Computed values

RhPdGa (Pnma), (210) surface
functional: RPBE
energy of carbon adsorption with the revised Perdew–Burke–Ernzerhof (RPBE) functional: 1.61 eV

MnCo5Ge3 (P63/mcm), (10-10) surface
functional: RPBE
energy of carbon adsorption with the revised Perdew–Burke–Ernzerhof (RPBE) functional: 2.26 eV